compound  symmetry  case  method  remark  result
ZnGeN2 (010) [Pna21] with a MgTi2O5 (110) [Cmcm] overlayer  -  -  r2SCAN+rVV10  -  work of separation 1.79 J m-2; d_min (film–substrate) 1.84 Å; interface dipole (ID) -0.79 eV
Hf2TiAgN  P4/mmm  -  r2SCAN  -  largest sphere-integrated spin magnetic moment 0.42 μ_B
Ba(O2)3  C2/c  -  r2SCAN  -  total magnetic moment per atom 0.57 μB/atom
magnesium fluorosulfate (MgS2O6F2)  P-3  p-type transport  HSE06 + spin-orbit coupling  The holes are so heavy that they may hop rather than move in bands, which the calculation assumes  thermoelectric power (TEP) at 600 K with doping of 1e+18 per cubic centimetre 909 uV/K; thermoelectric power (TEP) at 600 K with doping of 1e+19 per cubic centimetre 711 uV/K; thermoelectric power (TEP) at 600 K with doping of 1e+20 per cubic centimetre 512 uV/K; thermoelectric power (TEP) at 600 K with doping of 1e+21 per cubic centimetre 312 uV/K